GGA-PBEsol run on Li2 O2 Pd1 in Immm, -2.25% uniaxial deformation along [010] finished: electron effective mass m* = 0.81 m0
r²SCAN run on Sr3CaN2I2 in Cm finished: bulk modulus B = 47 GPa